{"formula": "Ho3GaS6", "sg": "Cmc21", "case": "(110) surface, ending in S over Ho, S and S, from the bulk band edges", "xc": "HSE06", "remark": "4f levels left out", "surface ionization energy [eV]": 6.43}
{"formula": "Ca2Al(SO4)2ClF2·4H2O", "sg": "I4/m", "case": "(001) surface, ending in 4 O over Ca, from the bulk band edges", "xc": "r2SCAN", "surface ionization energy [eV]": 7.20}